Simulation summary

- TaPCl [Cm, monoclinic], (001) in-plane biaxial strain of +2%: vdW-DF-C09 density of states within about 0.2 eV of the Fermi level 0.346 states/eV per atom, energy relative to the unstrained cell 7.065 meV/atom, mean in-plane stress, positive in tension 3.110 GPa
- Co2CaSi2 [I4/mmm, tetragonal], (001) in-plane biaxial strain of -2.4%: r2SCAN meta-GGA density of states within about 0.2 eV of the Fermi level 0.348 states/eV per atom, energy relative to the unstrained cell 15.57 meV/atom, mean in-plane stress, positive in tension -7.205 GPa